Simulation summary

CuGa2AsTe2 (I-4m2), electrons
functional: r2SCAN+SOC
remark: The undoped crystal's own electrons and holes change the coefficient by 10 μV/K or more up to 10¹⁸ per cm³ at 600 K and up to 10¹⁹ at 900 K, and the second set's often at heavier doping and lower temperature too. Those values hang on the gap, and on giving electrons and holes the same relaxation time. r2SCAN usually makes a gap too narrow. HSE06 gives these bands a gap of 0.77 eV
peak τ-scaled power factor σS²/τ at 300 K: 13 ×10¹⁰ W/(m K² s)
peak τ-scaled power factor σS²/τ at 600 K: 34 ×10¹⁰ W/(m K² s)
peak τ-scaled power factor σS²/τ at 900 K: 56 ×10¹⁰ W/(m K² s)

Ba2SiP3 (Cmce)
functional: r2SCAN+rVV10
principal EFG component V_zz at the Si site: -3.97 ×10²¹ V/m²
EFG asymmetry parameter η at the Si site: 0.88